BaAgVS₄ in P2₁/m, hole carriers / HSE06 + SOC / highest power factor over relaxation time (300 K): 11 ×10¹⁰ W/(m K² s) / highest power factor over relaxation time (600 K): 25 ×10¹⁰ W/(m K² s) / highest power factor over relaxation time (900 K): 34 ×10¹⁰ W/(m K² s)
MnSn₄Se₅ in I4 / r2SCAN + SOC / magnetic anisotropy constant: 0.0037 MJ/m³ / magnetic anisotropy energy: 0.0060 meV per magnetic atom
lanthanum fluoride selenide in Pnma, at 300 K / r2SCAN+rVV10 / lattice thermal conductivity (a): 2.2 W/(m K) / lattice thermal conductivity (b): 5.4 W/(m K) / lattice thermal conductivity (c): 2.6 W/(m K)
Pnma SrH2(001) on P63mc ZnS(10-10) [4H polytype] / r2SCAN+rVV10 / work of separation: 1.15 J/m² / shortest distance across: 1.65 Å / interface dipole: -2.76 eV
Hf₄AuAlC₂ in P6̄m2 / r²SCAN / electrons per atom (filled shells, C 2p): 3.3 / band centre from the Fermi level (filled shells, C 2p): -3.47 eV
InCrMo₂O₈ in P3̄m1 / r2SCAN+U / density: 4.04 g/cm³
Cs₂MgHgI₆ in P1 / r2SCAN+rVV10 / mean Bader charge (Cs): 0.84 e / mean Bader charge (Mg): 1.65 e / mean Bader charge (Hg): 0.42 e / mean Bader charge (I): -0.62 e
B20 NiSi in P213, +2.4% uniaxial strain along [111] / PET-OMat-S (machine-learned potential) / lowest optical phonon at the zone centre (negative if imaginary): 111.7 cm⁻¹